When InTe₃ [Cmcm] is calculated with r2SCAN+rVV10, the net moment per formula unit is 0.00 μB.
We ran HSE06 on CaC2O2N2 [R32] and found that its total spin moment per formula unit is 0.00 μB.
We ran LDA on Co6Ag [P-3m1] (remark: another spin order may be lower) and found that its total magnetization is 9.33 μB per formula unit.
When RbK₂TmV₂O₈ [P-3m1] is calculated with r²SCAN (remark: 4f moments left out), the total magnetic moment is 0.00 μB/formula unit.
We ran r²SCAN on Ti5Ru3 [Im-3m] and found that its total spin moment is 0.00 μB/formula unit.
We ran r²SCAN on BiMoF₆ [Fm-3m] and found that its total magnetic moment is 3.00 μB per formula unit.
We ran WC on Mg₂GdAu [I4/mmm] and found that its net moment is 0.00 μB/formula unit.
When Tl2IBr [I41/amd] is calculated with r²SCAN, the total magnetization per formula unit is 0.00 Bohr magnetons.